Q: What does HSE06 hybrid DFT give for Y2S2Te (Immm)?
A: The calculated direct band gap is 2.896 eV.